First-principles data

Within PBEsol+DMFT, Fe5Al2C3 in R-3m is found to have a Sommerfeld coefficient of 76.21 mJ/(mol K²). orthorhombic VCu2 in Cmcm was studied in PBEsol+DMFT, where its Sommerfeld coefficient equals 16.233 mJ/(mol K²). tetragonal RhPdGa in I4mm was studied in PBEsol+DMFT, where its Sommerfeld coefficient equals 3.879 mJ/(mol K²). La2TiNbGe2 in P-4m2 (-1% biaxial strain in the (001) plane) was studied in PBEsol+DMFT, where its Sommerfeld coefficient equals 17.628 mJ/(mol K²). monoclinic W2RuIr in C2/m was studied in PBEsol+DMFT, where its Sommerfeld coefficient equals 7.696 mJ/(mol K²). hexagonal MoAl5 in P6322 was studied in PBEsol+DMFT, where its Sommerfeld coefficient equals 2.604 mJ/(mol K²). Within PBEsol+DMFT, hexagonal Co6BSi2 in P-62m is found to have a Sommerfeld coefficient of 56.637 mJ/(mol K²). Co2IrNi3Ga2 in P-4m2 was studied in PBEsol+DMFT, where its Sommerfeld coefficient equals 72.240 mJ/(mol K²). Ni2CoCuIn2 in P3m1 (+1.5% biaxial strain in the (0001) plane) was studied in PBEsol+DMFT, where its Sommerfeld coefficient equals 19.962 mJ/(mol K²). Within PBEsol+DMFT, trigonal TiPtS2Se2 in P-3m1 (pressure: 6 GPa) is found to have a Sommerfeld coefficient of 4.362 mJ/(mol K²). The (0001) surface of VCo2Ni in R-3m (6.0 Å film) was studied in PBEsol+DMFT, where its Sommerfeld coefficient equals 28.460 mJ/(mol K²). Within PBEsol+DMFT, cubic Nb3W in Pm-3n is found to have a Sommerfeld coefficient of 13.924 mJ/(mol K²). Within PBEsol+DMFT, tetragonal RuCu8 in I4/mmm is found to have a Sommerfeld coefficient of 17.487 mJ/(mol K²). ScCo2Ga2 in I4/mmm was studied in PBEsol+DMFT, where its Sommerfeld coefficient equals 8.335 mJ/(mol K²). rhombohedral VSn2S3Se3 in R3 was studied in PBEsol+DMFT, where its Sommerfeld coefficient equals 9.414 mJ/(mol K²). Within PBEsol+DMFT, monoclinic Sn2VS4Te2 in Cm is found to have a Sommerfeld coefficient of 12.249 mJ/(mol K²).